DFT results

formula; space group; functional; result
Cu2ZnSi; R-3m; r²SCAN; "modulus of the zinc nuclear quadrupole coupling e²Qq/h 7.68 MHz; highest-frequency Zn NQR line 2.30 MHz; electric field gradient Vzz at Si -3.37 ×10²¹ V/m²; EFG asymmetry parameter η at the Si site 0.00"
tetragonal terbium palladium germanide TbPd₂Ge₂; I4/mmm; r²SCAN; "modulus of the germanium nuclear quadrupole coupling e²Qq/h 21.6 MHz; highest-frequency Ge NQR line 3.60 MHz"
orthorhombic potassium calcium zinc arsenide K₂CaZnAs₂; Ibam; r²SCAN+rVV10; "modulus of the calcium nuclear quadrupole coupling e²Qq/h 3.10 MHz; highest-frequency Ca NQR line 0.665 MHz; electric field gradient Vzz at Zn -1.26 ×10²¹ V/m²; EFG asymmetry parameter η at the Zn site 0.72; modulus of the zinc nuclear quadrupole coupling e²Qq/h 3.71 MHz; highest-frequency Zn NQR line 1.03 MHz"
orthorhombic Sr₂OI₂; Ibam; r²SCAN+rVV10; "modulus of the oxygen nuclear quadrupole coupling e²Qq/h 0.602 MHz; highest-frequency O NQR line 0.163 MHz; electric field gradient Vzz at I 7.55 ×10²¹ V/m²; EFG asymmetry parameter η at the I site 0.46; modulus of the iodine nuclear quadrupole coupling e²Qq/h 126 MHz; highest-frequency I NQR line 36.3 MHz"
orthorhombic Sr-Mg-Pd-Al compound Sr₂MgPd₂Al; Ibam; r²SCAN; "modulus of the magnesium nuclear quadrupole coupling e²Qq/h 1.94 MHz; highest-frequency Mg NQR line 0.520 MHz; electric field gradient Vzz at Pd -2.51 ×10²¹ V/m²; EFG asymmetry parameter η at the Pd site 0.93; modulus of the palladium nuclear quadrupole coupling e²Qq/h 40.1 MHz; highest-frequency Pd NQR line 10.7 MHz"
Sc6NiRu2; Fmmm; r²SCAN; "modulus of the ruthenium nuclear quadrupole coupling e²Qq/h 40.4 MHz; highest-frequency Ru NQR line 12.1 MHz"
ScZrAg6; Pmm2; r²SCAN; "modulus of the zirconium nuclear quadrupole coupling e²Qq/h 12.5 MHz; highest-frequency Zr NQR line 3.67 MHz"
monoclinic MoOF; C2/m; r²SCAN+U+rVV10; "modulus of the oxygen nuclear quadrupole coupling e²Qq/h 2.93 MHz; highest-frequency O NQR line 0.868 MHz; electric field gradient Vzz at F -5.15 ×10²¹ V/m²; EFG asymmetry parameter η at the F site 0.38"
Li3NbO4; I-43m; r²SCAN; "modulus of the niobium nuclear quadrupole coupling e²Qq/h 16.3 MHz; highest-frequency Nb NQR line 2.71 MHz"
tetragonal strontium nitride SrN₂; P4₂/mnm; r²SCAN; "modulus of the nitrogen nuclear quadrupole coupling e²Qq/h 0.153 MHz; highest-frequency N NQR line 0.140 MHz"
Ba2ZrSe2S2; I4/mmm; r²SCAN+rVV10; "modulus of the zirconium nuclear quadrupole coupling e²Qq/h 9.74 MHz; highest-frequency Zr NQR line 2.92 MHz; electric field gradient Vzz at Se -0.042 ×10²¹ V/m²; EFG asymmetry parameter η at the Se site 0.00; electric field gradient Vzz at S -0.54 ×10²¹ V/m²; EFG asymmetry parameter η at the S site 0.96"
CrGeON; Pmc21; r²SCAN; "modulus of the germanium nuclear quadrupole coupling e²Qq/h 67.2 MHz; highest-frequency Ge NQR line 11.2 MHz; electric field gradient Vzz at O -7.93 ×10²¹ V/m²; EFG asymmetry parameter η at the O site 1; modulus of the oxygen nuclear quadrupole coupling e²Qq/h 4.91 MHz; highest-frequency O NQR line 1.30 MHz"
cubic chromium iridium nitride Cr₃IrN; Pm3̄m; r²SCAN; "modulus of the nitrogen nuclear quadrupole coupling e²Qq/h 0.586 MHz; highest-frequency N NQR line 0.439 MHz"
monoclinic rubidium sodium magnesium bromide RbNaMg₂Br₆; C2/c; r²SCAN+rVV10; "modulus of the sodium nuclear quadrupole coupling e²Qq/h 2.37 MHz; highest-frequency Na NQR line 1.19 MHz; electric field gradient Vzz at Mg -0.78 ×10²¹ V/m²; EFG asymmetry parameter η at the Mg site 0.99; modulus of the magnesium nuclear quadrupole coupling e²Qq/h 3.77 MHz; highest-frequency Mg NQR line 1.00 MHz"
monoclinic BeCaB₂O₅; P2₁/c; r²SCAN; "modulus of the beryllium nuclear quadrupole coupling e²Qq/h 0.235 MHz; highest-frequency Be NQR line 0.129 MHz"
monoclinic bismuth cobalt titanium oxide Bi₂CoTiO₆; P2₁/c; r²SCAN+U; "modulus of the cobalt nuclear quadrupole coupling e²Qq/h 106 MHz; highest-frequency Co NQR line 22.5 MHz; electric field gradient Vzz at Ti 0.61 ×10²¹ V/m²; EFG asymmetry parameter η at the Ti site 0.68; modulus of the titanium nuclear quadrupole coupling e²Qq/h 3.64 MHz; highest-frequency Ti NQR line 0.742 MHz"